Calculated properties

1. Tl2ZrSe3 (P21/m): r²SCAN r2SCAN band gap without spin-orbit coupling 0.58 eV
2. ordered WTe1.5Se0.5 (P-6m2): r²SCAN r2SCAN band gap without spin-orbit coupling 0.33 eV
3. CsSnF3 (Pnma): r²SCAN r2SCAN band gap without spin-orbit coupling 4.12 eV
4. Fr3PbHg2F9 (P-3m1): r²SCAN r2SCAN band gap without spin-orbit coupling 1.75 eV
5. C5H4ClN3O2 (Pnma): r²SCAN r2SCAN band gap without spin-orbit coupling 2.58 eV
6. Pb2YSbO6 (Fm-3m): r²SCAN r2SCAN band gap without spin-orbit coupling 2.92 eV
7. Ba3(BO3)(PO4) (P6_3mc): r²SCAN r2SCAN band gap without spin-orbit coupling 3.87 eV
8. CsRb4KSb2 (P-6m2): r²SCAN r2SCAN band gap without spin-orbit coupling 0.28 eV